| Crystal | Symmetry | Case | Functional | Remark | Work function φ [eV] |
|---|---|---|---|---|---|
| hexagonal scandium tantalum nitride ScTaN₂ | P6₃/mmc | (0001) face | r²SCAN+rVV10 | - | 3.57 |
| tetragonal MoCu₅ intermetallic | P4/mmm | (110) face, 7.2-Å-thick slab | DFT-HSE06 | - | 4.24 |
| TiNbCAs | P-3m1 | (11-20) surface, 4.9 Å film | DFT-HSE06 | - | 4.14 |
| hexagonal YNiIn intermetallic | P-62m | (11-21) face, 2 Ni termination above 2 Y | DFT-r2SCAN | - | 3.52 |
| cubic RbBi₂ intermetallic | Fd-3m | (210) face | r²SCAN+rVV10 | - | 3.09 |
| Au4Ag3Sn2 | C2/m | (100) surface, 13.1 Å film | SG4 | - | 4.22 |
| orthorhombic ordered In₀.₈Ga₀.₂Te₀.₈Se₀.₂ | Imm2 | (100) face, 4.3-Å-thick slab | DFT-PBEsol | - | 4.81 |
| orthorhombic scandium rhodium silicide ScRhSi₃ | Cmmm | (100) face, 5.9-Å-thick slab | DFT-r2SCAN | - | 4.64 |
| CoCu6Al | R-3m | (11-20) surface, 10.1 Å film | DFT-HSE06 | doubtful | 4.64 |
| tetragonal AuAl intermetallic | P4/nmm | (110) face, 10.0-Å-thick slab | DFT-PBEsol | - | 4.58 |
| tetragonal Ca₅Sn₂Ge₂Te₃ | P4/mmm | (111) face | DFT-r2SCAN | - | 3.49 |
| ScSnTe | P4/nmm | (100) surface, 10.1 Å film | MGGAC | - | 4.69 |